Al4P3As [R3m] by DFT-PBEsol => elastic stiffness c13 44.62 GPa, elastic stiffness c33 159.7 GPa, elastic stiffness c44 38.80 GPa, ν_VRH 0.274, H_V (empirical estimate) 6.656 GPa, isotropic aggregate V_P 7.217 km s⁻¹
GeMg₃O₄ [R3̄m, no. 166] by mBJ => theoretical energy gap 2.27 eV